DFT results

formula; space group; case; theory; remark; electron effective mass [electron masses]; experimental value
CsK3Zn2Se4; Cm, No. 8; -; DFT (LDA); -; 0.23; -
TlBa2YCu2O7; P4/mmm, No. 123; -; DFT (r2SCAN); -; 1.00; -
La3H3I2ClBr3; Cm; -; rVV10; -; 2.07; -
GaBN2; P-6m2, No. 187; -; DFT (LDA); -; 0.53; -
LiScSn2O6; R3, No. 146; -; DFT (PBEsol); -; 0.42; -
NaBi2USe6; R3, No. 146; -; r2SCAN+rVV10; -; 6.50; -
C8H16N2O6; P21/c; -; r2SCAN+rVV10; -; 30.00; -
LaBS3; C2/m; -; DFT (PBEsol); doubtful: two programs disagree under PBEsol; 1.92; -
CIN; P4/nmm, No. 129; -; rVV10; doubtful; 0.86; -
SrPb2Te3; P-3m1; -; LDA (VWN); -; 0.16; -
YCd2SbO6; R3, No. 146; -; DFT (PBEsol); -; 0.28; -
Ba2Al2O5; C2/m, No. 12; -; DFT (PBEsol); -; 0.80; -
SiO2; P21/c; -; DFT (r2SCAN); -; 0.56; SiO2 (amorphous): electron mass 0.5 m_e (film, tunnelling effective mass, thermally grown thin oxide, Fowler-Nordheim tunnelling)
ZnSnSSe; P6_3mc, No. 186; -1% equibiaxial strain in (0001); MS-PBEl; -; 0.46; -
AcBr2I; Cmcm, No. 63; -; DFT (PBEsol); -; 0.56; -
BaCr2(SeO3)4; P-1, No. 2; -; r2SCAN+U; -; 2.20; -
Bi2TeO6; Aea2, No. 41; -1.5% equibiaxial strain in (001); DFT (r2SCAN); -; 0.49; -
C6H6N2OSe2; P21; on the lattice of C6H6N2OS2; DFT (LDA); doubtful; 4.29; -
Bi(N3)3; P-1; -; r2SCAN+rVV10; -; 1.20; -
CdHg2S3; Cmc2_1, No. 36; -; r2SCAN+D4; -; 0.06; -
PbCrTeO6; C2, No. 5; -; DFT (r2SCAN); -; 7.90; -
RbNa2UCl6; R3, No. 146; -; r2SCAN+U; -; 13.00; -
BaPbHf2O6; Fm-3m, No. 225; -; r2SCAN+rVV10; -; 0.38; -
C4H10O2SSn; Pnma, No. 62; -; r2SCAN+rVV10; -; 0.59; -